According to r2SCAN meta-GGA, MgNbRu2 (space group P4/mmm) has an interband ε2 (3 eV) of 33 and an interband ε2 (5 eV) of 8.4.
At the r2SCAN meta-GGA level, tetragonal In8AgMg5 (space group No. 82) shows an interband ε2 (3 eV) of 7.1 and an interband ε2 (5 eV) of 1.4.
According to r2SCAN meta-GGA, cubic Sn12Pd4Ba (space group No. 204) has an interband ε2 (3 eV) of 13 and an interband ε2 (5 eV) of 4.7.
According to r2SCAN+rVV10, BaBi2 (space group P21/m) has an interband ε2 (3 eV) of 13 and an interband ε2 (5 eV) of 5.4.
According to r2SCAN meta-GGA, V5GaSi2 (space group I4/mcm) has an interband ε2 (0.5 eV) of 83, an interband ε2 (0.75 eV) of 60, an interband ε2 (1 eV) of 43, an interband ε2 (1.25 eV) of 32, an interband ε2 (1.5 eV) of 27 and an interband ε2 (2 eV) of 21.
At the r2SCAN meta-GGA level, orthorhombic ZrHfGe2 (space group No. 26) shows an interband ε2 (3 eV) of 14 and an interband ε2 (5 eV) of 12.
At the r2SCAN meta-GGA level, tetragonal Sn3AuBa (space group No. 107) shows an interband ε2 (3 eV) of 17 and an interband ε2 (5 eV) of 4.9.
At the r2SCAN+rVV10 level, AgTe2Se (space group I4mm) shows an interband ε2 (3 eV) of 7.9 and an interband ε2 (5 eV) of 3.9.